DFT results

1. V2Mn2BaO8 (space group I41/acd, tetragonal): r2SCAN+U Gibbs free energy of OH adsorption 0.33 eV, overpotential for the oxygen evolution reaction (OER) 1.00 V, ΔG_O* − ΔG_OH* 2.23 eV, absolute deviation of the OH* → O* reaction free energy from 1.6 eV 0.63 eV